crystal & space group & method & remark & result \\
\hline
Ba2FeReO6 & I4/mmm & r²SCAN+U & - & net moment per formula unit 3.0 μB \\
MgGa(CN$_2$)$_2$(OH) & Cc & r²SCANh & - & net moment per formula unit 0.00 μB \\
B2 TmCd & - & GGA-PBEsol & other calculations of this phase find no net moment & total spin moment per formula unit 1.28 μB \\
Co$_3$PdSb$_8$ & R-3 & GGA-PBE & - & net moment per formula unit 0.00 μB \\
Fe$_2$Ni$_9$Si & P4/mmm & HSE06 hybrid DFT & another spin order may be lower & total magnetic moment per formula unit 13.97 μB \\
CsBr$_2$F & P4/mmm & r2SCAN meta-GGA & - & total spin moment 0.00 μB per formula unit \\
Zn$_2$Ga$_2$O$_5$ & R3m & r2SCAN meta-GGA & - & net moment per formula unit 0.00 μB \\
Mn$_3$CoP$_4$O$_{16}$ & Pm & r2SCAN meta-GGA & - & total magnetic moment 0.00 μB per formula unit \\
Mg$_2$Cu$_3$Zn & P6$_3$/mmc & r2SCAN meta-GGA & - & magnetic moment 0.00 μB per formula unit \\
Fe$_3$Co$_4$Ga & P4/mmm & r2SCAN meta-GGA & - & M$_{tot}$ 14.97 μB per formula unit \\
La4Cu3FeO12 & R-3 & r²SCAN+U & - & magnetic moment 3.0 μB/formula unit \\
elpasolite K$_2$NaCrF$_6$ & - & r²SCAN+rVV10 & - & magnetic moment 3.0 μB per formula unit \\
InSe$_2$ & C2/m & HSE06+D3 & - & total magnetic moment 0.00 μB per formula unit \\
MnGe16MoSi6O48 & P1 & r2SCAN meta-GGA & the magnetic order is undecided & total spin moment 5.00 μB/formula unit \\
WCrSe$_6$ & P4/mmm & SCAN & doubtful; another spin order may be lower & total magnetic moment 2.16 μB/formula unit \\
CuSiF$_6$ & P-31c & MN12-SX & another spin order may be lower & magnetic moment per formula unit 1.00 μB \\
HgVAsO6 & P3 & r²SCAN+rVV10 & - & magnetic moment 0.00 μB per formula unit \\
SrCdBiH & P4/nmm & r²SCAN+rVV10 & - & magnetic moment 0.00 μB per formula unit \\
Zr$_2$Ni$_2$SnSb & P-4m2 & r2SCAN meta-GGA & - & total magnetic moment per formula unit 0.00 μB \\
MgBe$_2$TeO$_6$ & R-3 & r2SCAN meta-GGA & - & magnetic moment 0.00 μB per formula unit \\
Cs$_2$RbMnO$_4$ & Imm2 & r²SCAN+rVV10 & - & total magnetic moment per formula unit 2.0 μB \\
HgZn$_{10}$Pb & I4$_1$/amd & r2SCAN meta-GGA & - & total magnetization per formula unit 0.00 μB \\
Os$_{3}$MnLi & P$\bar{1}$ & r2SCAN meta-GGA & - & M$_{tot}$ 0.00 μB per formula unit \\
Se$_{16}$O$_{31}$ & C2 & r²SCAN+rVV10 & - & net moment 0.00 μB/formula unit \\
BaCu2Te2 & Pnma & r²SCAN+rVV10 & - & magnetic moment 0.00 μB/formula unit \\
SrNi$_4$Cu$_8$ & I4/mmm & r2SCAN meta-GGA & - & total spin moment per formula unit 0.00 μB \\
Pd$_7$Se$_4$ & P2$_1$2$_1$2 & r2SCAN meta-GGA & - & magnetic moment 0.00 μB per formula unit \\
Sc$_5$Co$_4$Pb & P4/mmm & DFT-LDA & - & total magnetization per formula unit 0.00 μB \\
pyrochlore Lu2V2O7 & Fd-3m & r2SCAN meta-GGA & - & magnetic moment 2.00 μB per formula unit \\
C$_2$H$_6$P$_2$S$_6$ & P2$_1$/c & r²SCAN+rVV10 & - & total magnetization per formula unit 0.00 μB \\
MnSiGe & Fmm2 & DFT-LDA & another spin order may be lower & net magnetic moment 0.92 μB per formula unit \\
K$_4$TiSiF$_{12}$ & P-3m1 & r2SCAN meta-GGA & - & total spin moment per formula unit 0.00 μB \\